Simulation summary

We ran DFT (r2SCAN) on Pd₄Cu₅Ag in P4/mmm, No. 123 and found that its Re ε_r at 633 nm wavelength is -9.0 and its ε_2 at 633 nm is 18.
We ran DFT (r2SCAN) on Cu₈Al₂Ge in C2/m, No. 12 and found that its Re ε_r at 633 nm wavelength is -11 and its ε_2 at 633 nm is 12.
When MgPdGa in Pnma, No. 62 is calculated with DFT (r2SCAN), the Re ε_r at 633 nm wavelength is -12 and the ε_2 at 633 nm is 16.
When BaAgIn₂Sn in Imm2, No. 44 is calculated with DFT (r2SCAN), the Re ε_r at 633 nm wavelength is 5.2 and the ε_2 at 633 nm is 25.
We ran DFT (r2SCAN) on ZrRuGa in P-62m, No. 189 and found that its Re ε_r at 633 nm wavelength is 5.8 and its ε_2 at 633 nm is 24.
When Fe₅Al₃ in Cmmm, No. 65 is calculated with DFT (r2SCAN), the Re ε_r at 633 nm wavelength is 2.7 and the ε_2 at 633 nm is 15.
When HfZrTi in P-6m2 is calculated with DFT (r2SCAN), the Re ε_r at 633 nm wavelength is 3.1 and the ε_2 at 633 nm is 26.
When SmOs₄B₄ in P4₂/n, No. 86 is calculated with DFT (r2SCAN), the Re ε_r at 633 nm wavelength is 15 and the ε_2 at 633 nm is 18.